{"formula": "La2CF2", "sg": "P-3m1, no. 164", "case": "(01-11) facet, F termination above La, from the bulk band edges", "xc": "DFT (r2SCAN)", "surface ionisation energy [eV]": 3.1}